First-principles data

| formula | symmetry | case | theory | remark | result |
|---|---|---|---|---|---|
| La2HTe2F | P-6m2 | - | HSE06 | - | computed band gap 2.25 eV |
| Co2FeGa0.25Si0.75 | Fm-3m | random mixed crystal | r2SCAN | - | mixing energy -13.4 meV/atom; interaction parameter -0.285 eV per shared site; net spin moment 1.44 μB/atom; density 7.96 g/cm³; volume above Vegard's law -0.1 % |
| Y2CoGa4Ge2 | I4/mmm | - | r2SCAN | - | mean Bader basin volume (Y) 15.9 Å³; mean Bader basin volume (Co) 13.9 Å³; mean Bader basin volume (Ga) 16.2 Å³; mean Bader basin volume (Ge) 27.6 Å³ |
| Cd2Zn3SSe4 | R3m | -4.5% biaxial strain in the (11-20) plane | PET-OMat-S+D3(BJ) (machine-learned potential) | without LO-TO splitting | highest zone-center phonon frequency 334 cm⁻¹ |